EuFe4P12 (space group Im-3) / r2SCAN / volume of the conventional unit cell (Z = 2): 472.6 Å³
CsRbGeF4Br2 (space group #119) / r²SCAN+SOC / volume of the conventional unit cell (Z = 2): 486.6 Å³
cadmoselite (cadmium selenide) / PBE / unit cell volume (4 atoms): 119.0 Å³
Zn3NiO4 (space group Cmc21) / r²SCAN+U / volume of the unit cell: 377.3 Å³ / number of atoms in the cell: 32
FeMn2Ni (space group #123) / PBE (remark: not the ground state) / cell volume V (Z = 1): 42.53 Å³
Mg2TiGeO6 (space group R3) / PBE / volume of the unit cell (hexagonal axes, 30 atoms): 308.1 Å³
Mn3Al (space group #139) / r2SCAN / cell volume: 107.2 Å³ / number of formula units Z: 2
Ca2ZnCd3Ga2Al2 (space group C2) / PET-OMat-S (machine-learned potential) / volume of the conventional unit cell: 444.0 Å³ / number of atoms in the cell: 20 / volume per atom: 22.20 Å³
bismuth selenobromide (space group #62) / rev-vdW-DF2 (remark: doubtful: it relaxed to a cell whose proportions differ from the given one's by over 8%) / cell volume V (12 atoms): 371.0 Å³
V5SiB2 (space group I4/mcm) / r2SCAN / conventional cell volume (Z = 4): 354.2 Å³ / volume per atom: 11.07 Å³
GeIn2S2Te2 (space group #119) / r2SCAN / cell volume V (14 atoms): 372.6 Å³ / volume per atom: 26.61 Å³
IrNi7 (space group #225) / r2SCAN (remark: doubtful) / unit-cell volume: 357.2 Å³ / number of atoms in the cell: 32
FeRuPd2Ni4B4 (space group #38) / SevenNet-l3i5 (machine-learned potential) / unit cell volume: 238.7 Å³ / number of atoms in the cell: 24 / volume per atom: 9.945 Å³
O1-cobalt dioxide (space group #164) / r2SCAN / unit-cell volume (Z = 1): 30.66 Å³ / volume per atom: 10.22 Å³
Cs2PtCl3I3 (space group R3m) / PBE / cell volume V (hexagonal axes, Z = 3): 1082 Å³ / volume per atom: 40.08 Å³
rock-salt yttrium bismuthide / PBE / volume of the unit cell: 253.9 Å³ / number of formula units Z: 4
BiH3 (space group #221) / PET-OMat-S (machine-learned potential) / cell volume: 75.01 Å³ / number of atoms in the cell: 4 / volume per atom: 18.75 Å³
Ta11W3Pt2S2 (space group #99) / r²SCAN+rVV10 / unit-cell volume: 303.1 Å³ / number of formula units Z: 1
In2GeS5 (space group #12) / r²SCAN+rVV10 / unit cell volume (Z = 4): 725.1 Å³
Na3TeO3F3 (space group #146) / r2SCAN / conventional cell volume (hexagonal axes): 399.0 Å³ / number of formula units Z: 3
Sr3Pb2Mn5O15 (space group #148) / r²SCAN+U / cell volume (hexagonal axes): 2074 Å³ / number of atoms in the cell: 150
KBeBr3 (space group #12) / r²SCAN+rVV10 / volume of the unit cell: 592.8 Å³ / number of formula units Z: 4
ScMgIr4 (space group #216) / r2SCAN / volume of the unit cell (Z = 4): 394.8 Å³
InAlPSb (space group #156) / PET-OMAD-S (machine-learned potential) / unit cell volume: 107.1 Å³ / number of formula units Z: 1
TiWCN (space group #160) / PBE / cell volume (hexagonal axes, 12 atoms): 121.8 Å³ / volume per atom: 10.15 Å³
Ni3In2Ag (space group #191) / PBEsol / volume of the conventional unit cell (6 atoms): 98.34 Å³
TaAl2 (space group Cmcm) / r2SCAN / conventional cell volume (12 atoms): 194.0 Å³ / volume per atom: 16.17 Å³
alpha-tin / WC / conventional cell volume (8 atoms): 277.7 Å³ / volume per atom: 34.71 Å³
alpha-tetraphosphorus tetrasulfide / r²SCAN+rVV10 / cell volume V: 741.8 Å³ / number of atoms in the cell: 32 / volume per atom: 23.18 Å³
BaTh3Ir2Pt2 (space group #59) / r²SCAN+rVV10 / unit cell volume: 396.2 Å³ / number of formula units Z: 2 / volume per atom: 24.76 Å³
HfMoS2Te2 (space group #156) / r²SCAN+D3(BJ) / volume of the unit cell: 141.1 Å³ / number of atoms in the cell: 6
Hf4GaGeB2 (space group Amm2) / PBEsol / volume of the unit cell (Z = 2): 269.9 Å³ / volume per atom: 16.87 Å³